Computed values

- CsCl-type TlI (Pm-3m): OFR2 zone-center TO phonon frequency 29.5 cm-1 [measured: zone-centre TO phonon = 52 cm⁻¹ (CsCl type)]